DFT results

* spinel Na₂MoO₄: r2SCANh theoretical band gap 5.82 eV; vs experiment: optical gap = 4.57 eV (absorption edge from [F(R)hv]^2 plot, UV-Vis diffuse reflectance)
* amorphous Si–C–N–H (31 at.% Si, 35 at.% C, 16 at.% N and 18 at.% H, density 2.638 g/cm³): r2SCAN+rVV10 (remark: a learned potential made the glass; this method failed its lab check; its conductivities tend to be low) Allen-Feldman thermal conductivity at 300 K 1.14 W/(m K), thermal diffusivity at 300 K 0.556 mm²/s
* C24H24O2S6 (P-1): r2SCAN+rVV10 volume 10.5 Å³/atom
* R-3m RbYS2(10-14) on F-43m ScNiSb(110): r2SCAN+rVV10 with HSE06 band edges valence offset (film less substrate) -2.31 eV, conduction offset (film less substrate) 0.55 eV
* orthorhombic Sb₂Se₃, substitutional zinc on the antimony site, 4c position, (x, y, z) = (0.03, 0.25, 0.17): DFT-HSE06 transition level above valence band (+1/-1) 0.47 eV, transition level below conduction band (+1/-1) 0.98 eV
* cubic WRu₃ (Pm3̄m): DFT-HSE06 theoretical band gap 0.00 eV
* triclinic ScTi₇Nb₈C₁₆ (P1̄): DFT-r2SCAN net moment 0.00 μB/atom
* CH3N3O2S (P-1), +3% uniaxial strain along [001]: DFT (LDA) mean electron mass 7.34 m_e